## Dy₄Ir₇Ge₆ (Im3̄m, No. 229)
r2SCAN results
N_5d(E_F) of Dy in states/(eV·Dy atom): 0.35
N_5d(E_F) of Ir in states/(eV·Ir atom): 0.35
N_4s(E_F) of Ge in states/(eV·Ge atom): 0.008
N_4p(E_F) of Ge in states/(eV·Ge atom): 0.12

## amorphous Al62Si21B17 oxynitride with 47% N
r²SCAN+rVV10 results
remark: a learned potential made the glass
P-wave velocity V_P: 8.66 km s⁻¹
transverse sound velocity v_t: 4.83 km s⁻¹

## Nb₄GaC₂As (P6̄m2, No. 187)
r2SCAN results
interband ε_2 at 0.5 eV: 61
interband ε_2 at 0.75 eV: 50
interband ε_2 at 1 eV: 34
interband ε_2 at 1.25 eV: 23
interband ε_2 at 1.5 eV: 21
interband ε_2 at 2 eV: 20

## magnesium metaborate (MgB₂O₄) (C2/c, No. 15), temperature: 600 K
r2SCAN results
force from third-order IFCs as % of that from second-order IFCs at classical thermal displacements: 15
100 × τ_4ph⁻¹/τ_total⁻¹ for heat-carrying modes: 12
percentage of lattice thermal conductivity from wave-like tunnelling: 10

## InAl3As3P (P3m1)
r2SCAN results
atomic volume: 23.6 Å3/atom

## AgPN₂ (I4̄2d, No. 122)
PET-OMat-S+D3(BJ) (machine-learned potential) results
bulk modulus B_0: 187 GPa

## Sr₃CaNi₂W₂O₁₂ (P1, No. 1)
HSE06 results
magnitude of the largest Ni magnetic moment within atomic spheres: 1.73 μ_B

## (100)-oriented In₄AlP₄As surface (I4̄m2, No. 119), film 6.2 angstroms in thickness
HSE03 results
surface electron affinity (EA): 4.64 eV